First-principles data

BLYP+D3 predicts that LuGaO3 [Imma] has a mean electron mass of 0.39 electron masses.

r2SCAN predicts that A-type Eu2O3 [P-3m1] has a mean electron mass of 18.00 electron masses.